Q: What does r2SCAN meta-GGA give for Sc5Mg2RuIr2 (space group P4/mbm)?
A: The energy above hull (E_hull) is 116 meV/atom, the E_coh per atom is 4.96 eV/atom, the electronic DOS g(E_F) is 0.92 per eV per atom, the band value of the electronic specific heat coefficient is 21.7 mJ/(mol K²), the mass per unit volume is 6.25 g cm⁻³ and the formation energy with SOC is -0.536 eV/atom.